PET-OMat, on slabs that it relaxed and DFT didn't predicts that KGdO2 (R-3m) has a mean surface energy of the equilibrium shape, from slabs that a learned potential alone relaxed of 0.48 J/m², a share of the equilibrium shape on its main form of face, from slabs that a learned potential alone relaxed of 91 %, a flatness of the equilibrium shape, from slabs that a learned potential alone relaxed of 1.07, an elongation of the equilibrium shape, from slabs that a learned potential alone relaxed of 1 and a sphericity of the equilibrium shape, from slabs that a learned potential alone relaxed of 0.83.